Calculated properties

Ru₂NiCoLa₈ in P2/m | r2SCAN meta-GGA | Fermi-level DOS projected onto La 5d orbitals (per eV per La atom) 0.73 | Fermi-level DOS projected onto La 4f orbitals (per eV per La atom) 0.066 | Fermi-level DOS projected onto Co 3d orbitals (per eV per Co atom) 0.30 | Fermi-level DOS projected onto Ni 3d orbitals (per eV per Ni atom) 0.18 | Fermi-level DOS projected onto Ru 4d orbitals (per eV per Ru atom) 0.15
TaAg₃Te₄ in P4̄3m, temperature: 300 | Boltzmann equation in r2SCAN+rVV10 | average κL at 300 K (BTE, r2SCAN) 2.22 W/(m·K) | lattice thermal conductivity along the least conductive direction at 300 K (BTE, r2SCAN) 2.22 W/(m·K) | max/min LTC anisotropy at 300 K (DFT-r2SCAN + BTE) 1.00 | mean relative phonon linewidth at 300 K (BTE, r2SCAN) 2.16 % | relative coherence contribution to the lattice thermal conductivity at 300 K (BTE, r2SCAN) 2.32 %
AlBe₃AgTe₅ in P1, bands: hse06, direction: fastest, kelvin: 300, field: 100, length: 50 | ensemble Monte Carlo (on r2SCAN's valleys corrected by HSE06) | Monte Carlo electron mobility along the field 210 cm² V⁻¹ s⁻¹
Sr₅BaAs₄ in C2/m | r2SCAN+rVV10 | n-type DOS effective mass 0.83 m_e | CB effective density of states at 300 K 1.9e+19 cm⁻³ | energy separation between the two lowest conduction bands 1.03 eV | effective mass (holes) 0.41 m_e | mh* (DOS) 1.3 m_e | Nv at 300 K 3.8e+19 cm⁻³
XeF4 in P21/c | r2SCAN+rVV10 | average frequency weighted by the Xe partial VDOS 170 1/cm | average frequency weighted by the F partial VDOS 261 1/cm
Y2Bi in Pnma | r2SCAN+rVV10 | mean atoms-in-molecules (AIM) charge on Y 1.06 e | mean atoms-in-molecules (AIM) charge on Bi -2.13 e
Ga₃Fe₂Ba in Cmcm | r2SCAN meta-GGA | shortest Fe–Ga bond length 2.52 Å | shortest Ba–Ga bond length 3.33 Å
non-crystalline O₀.₄₅₄₅Hf₀.₁₈₁₈Si₀.₁₈₁₈N₀.₁₈₁₈, Os-on-Hf substitution (Os_Hf), ⟨…⟩ over sites | HSE06 hybrid DFT (remark: this method missed its lab check in oxides; a learned potential made the glass) | -2 → -1 charge transition level above the valence band top, atoms fixed in the relaxed structure of charge state -2 2.01 eV | -2 → -1 charge transition level below the conduction band bottom, atoms fixed in the relaxed structure of charge state -2 2.38 eV
ZnMg₂As₂ in P3m1 | r2SCAN meta-GGA (remark: without LO-TO splitting) | maximum zone-center phonon frequency (no LO-TO splitting) 308 1/cm
SbCr₂AlO₆ in R3 | HSEsol | lowest zone-center optical phonon frequency (negative if imaginary) 128.0 1/cm
FeNi9Sn2 in P4/mmm | r2SCAN meta-GGA | shortest Fe–Ni bond length 2.46 Å | shortest Ni–Ni distance 2.46 Å | shortest Ni–Sn bond length 2.58 Å
Al₅Pt in P3̄m1 | r2SCAN meta-GGA (remark: without LO-TO splitting) | maximum zone-center phonon frequency (no LO-TO splitting) 363 1/cm
zincblende boron monoarsenide, C-C pair (C_As–C_As) | HSE06 hybrid DFT | (0/2−) charge transition level above the VBM 0.38 eV | (0/2−) charge transition level below the CBM 1.45 eV
P63/mmc Zr(10-11) on C2/m MnPS3(001) | r2SCAN+rVV10 (remark: this method failed a lab check: work of separation) | separation work 2.90 J m⁻²
SmTlP₂Se₆ in P2₁ | r2SCAN meta-GGA | powder SHG coefficient 19.1 pm/V | largest nonlinear optical coefficient d with fundamental and second harmonic polarised in the same direction 38.0 pm/V | Miller's ratio 0.071 pm/V
CrPdO₂ in R3̄m | B3LYP | isotropic modulus of rigidity 78.6 GPa | aggregate Young's modulus 206 GPa | effective isotropic Poisson ratio 0.307 | C11 256 GPa | C12 95.1 GPa | C13 116 GPa
CuRbGe₂ in P4₂/mmc | AM05 | lowest zone-center optical phonon frequency (negative if imaginary) -64.64 1/cm
potassium hexachlorotellurate(IV) in P2₁/c, valence-band holes | HSE06 with spin–orbit coupling | largest ratio of power factor to scattering time at 300 K 11 ×10¹⁰ W/(m K² s) | largest ratio of power factor to scattering time at 600 K 15 ×10¹⁰ W/(m K² s) | largest ratio of power factor to scattering time at 900 K 15 ×10¹⁰ W/(m K² s)
RuNa₂Br₆ in R3̄, in the Ag₂RuBr₆ lattice | PBEsol+SOC | calculated electronic band gap 0.0 eV
Rh₄WLi₃ in I4/mmm | r2SCAN meta-GGA | Fermi-level density of states g(EF) in the presence of SOC 0.34 per eV per atom | cohesive energy with SOC 4.39 eV atom⁻¹
VKRb₂I₆ in R3̄ | r2SCAN+U+rVV10 | electron band mass 13.00 m_e
ZnLiSbO₄ in I4̄ | DFT (PBEsol) | lowest zone-center optical phonon frequency (negative if imaginary) 139.4 1/cm | average ε∞ 3.615 | n_avg (long-wavelength limit, mean over directions) 1.901 | optical birefringence (extraordinary minus ordinary) 0.115
In₂CdSiAs₄ in I4̄2m, electrons as charge carriers | r2SCAN with spin–orbit coupling (remark: The undoped crystal's own electrons and holes change the coefficient by 10 μV/K or more up to 10¹⁸ per cm³ at 900 K, and the second set's often at heavier doping and lower temperature too. Those values hang on the gap, and on giving electrons and holes the same relaxation time. r2SCAN usually makes a gap too narrow. HSE06 gives these bands a gap of 0.94 eV) | largest ratio of power factor to scattering time at 300 K 0.84 ×10¹⁰ W/(m K² s) | largest ratio of power factor to scattering time at 600 K 2.3 ×10¹⁰ W/(m K² s) | largest ratio of power factor to scattering time at 900 K 5.0 ×10¹⁰ W/(m K² s)
Mo₃NbAs₆ in Cm, neutral interstitial B (Bᵢ), supercell size: 30 atoms, reference: pure elements | MACE-MPA-0 (machine-learned potential) | E_f 0.5 eV